Cs2PbF2I4 (I4/mmm)
functional: DFT-PBEsol
cell volume V: 712.9 Å³
number of atoms in the cell: 18

Au2O3 (Fdd2)
functional: DFT (LDA)
cell volume V: 505.3 Å³
number of formula units Z: 8

SnZn2Sb2 (I4cm)
functional: PET-MAD-S 1.6 (machine-learned potential)
volume of the unit cell (Z = 4): 512.1 Å³
volume per atom: 25.61 Å³

Hg2Zn3Te5 (R3m)
functional: PET-OMAD-S (machine-learned potential)
volume of the conventional unit cell (hexagonal axes, 30 atoms): 917.4 Å³

SiIn (F-43m)
functional: DFT (LDA)
unit-cell volume (8 atoms): 211.4 Å³

CsCl-type AuZn
functional: DFT (LDA)
unit cell volume: 29.84 Å³
number of atoms in the cell: 2

BaMn2N2 (P-3m1)
functional: DFT-r2SCAN
unit-cell volume: 73.75 Å³
number of atoms in the cell: 5

LaIr2In2 (I4/mmm)
functional: DFT-HSE06
unit cell volume: 221.0 Å³
number of atoms in the cell: 10

KNi2AlO6 (Cmcm)
functional: r2SCAN+rVV10
cell volume: 507.2 Å³
number of atoms in the cell: 40
volume per atom: 12.68 Å³

silica sodalite (SiO2) (Im-3m)
functional: DFT-PBE
unit-cell volume (Z = 12): 730.8 Å³
volume per atom: 20.30 Å³

PdGe2 (C2/m)
functional: DFT-PBEsol
unit cell volume: 206.3 Å³
number of formula units Z: 4

KGaSe2 (I-42d)
functional: r2SCAN+rVV10
unit cell volume (16 atoms): 448.6 Å³

V4CoRh5Pt2 (C2/m)
functional: DFT-r2SCAN
unit-cell volume (Z = 2): 322.6 Å³

CaY2MgO (P4/mmm)
functional: DFT-r2SCAN
conventional cell volume: 116.0 Å³
number of atoms in the cell: 5

Ni5GaP (P4/mmm)
functional: DFT-HSE06
volume of the conventional unit cell: 78.61 Å³
number of formula units Z: 1

Rb3HoEr2O6 (C2/m)
functional: DFT-r2SCAN
unit cell volume (Z = 2): 399.8 Å³